Computed values

LaAgTeS (R-3m) / r2SCAN with spin–orbit coupling / intrinsic Seebeck coefficient along the c axis at 900 K -833 uV/K
C24H24N6O8S2Zn (P-1) / r2SCAN+rVV10 / bulk-to-shear modulus ratio 2.31 / compressional wave velocity 4.96 km s⁻¹ / S-wave velocity V_S 2.60 km s⁻¹ / average elastic wave velocity v_m 2.90 km s⁻¹ / Debye characteristic temperature 416 K / minimum lattice thermal conductivity κ_min 1.3 W/(m K)
ZnAlPSe (R3m), P on Se's site, in the growth that favours it most / r2SCAN with HSE06 band edges / formation energy at the VBM for charge state +1 1.28 eV / formation energy at the VBM for charge state 0 1.21 eV / formation energy at the VBM for charge state -1 1.49 eV
Pb5ZrTi4O15 (Cmm2), (010) surface, outermost layer a half layer of O, subsurface PbTiO, 2 O, PbTiO, 2 O and PbZrO / r²SCAN / surface energy σ 1.1 J/m2
BiTiNbO6 (P1) / HSE06 / calculated minimum direct band gap 3.84 eV / calculated fundamental gap including spin–orbit effects 3.48 eV / ρ_calc 6.14 g/cm³ / decomposition energy ΔE_d (compound minus competing phases) 7 meV atom⁻¹
bixbyite In2O3, tin incorporated on the indium sublattice neighboring tin incorporated on the indium sublattice / r²SCAN / binding energy (Sn_In^{+} + Sn_In^{+} ⇌ (Sn_In–Sn_In)^{2+}, energy released on pairing) -0.42 eV
Mn3Ni12Cu (P4/mmm) / r²SCAN / mean Bader atomic volume of manganese 10.0 Å3 / mean Bader atomic volume of nickel 11.3 Å3 / mean Bader atomic volume of copper 10.6 Å3
Rb2CO3 (P21/c) / optB88-vdW / enthalpy of formation -1.9 eV/atom; vs measured: formation enthalpy -269.6 kcal/mol (298 K)
LuPd(100) [Pm-3m]/LaCuO2(11-20) [R-3m] junction / r2SCAN+rVV10 (remark: this method failed a lab check: work of separation) / interfacial work of separation 2.41 J/m2
Ti8CoGa2 (Immm) / r²SCAN / Bader partial charge averaged over Ti sites 0.75 e / Bader partial charge averaged over Co sites -2.36 e / Bader partial charge averaged over Ga sites -1.80 e
Sc3Hf2N4 (C2/m), (001) surface, 20.2 Å film / r²SCAN / workfunction 3.7 eV
Ca2PbBr6 (C2/m) / HSE06+D3 / volume per atom 35 Å³/atom
NaRbSeO4 (I-4) / HSE06 / volume per atom 22 Å³/atom
MgCd3Te4 (P-43m), Mg vacancy / r2SCAN+rVV10 with HSE06 band edges (remark: further charges may be stable) / no-phonon line energy for electron trapping by the defect in charge state -1 1.12 eV / Franck-Condon shift d_FC for capture of an electron by a center of charge -1 0.40 eV / average phonon energy for electron capture in charge state -1 11 meV / lower-bound estimate of the Huang–Rhys parameter S for electron trapping in charge state -1 36.0 / classical electron capture barrier for charge state -1 0.32 eV / luminescence band maximum for radiative capture of an electron by the defect with charge -1 0.72 eV
Cs2TaSBr5 (I4mm) / r2SCAN+rVV10 / electron effective mass 1.31 mₑ
In3GaN4 (I-42m) / vdW-DF3-opt1 / volume per atom 14 Å³/atom